DFT results

Q: What does GGA-PBEsol give for beta-cristobalite silica (I-42d, #122)?
A: The volume of the unit cell is 184.2 Å³ and the number of atoms in the cell is 12.

Q: What does r²SCAN+SOC give for tetragonal Hf5ScRu4Ga2 (I4/mmm, #139)?
A: The unit cell volume (24 atoms) is 413.0 Å³ and the volume per atom is 17.21 Å³.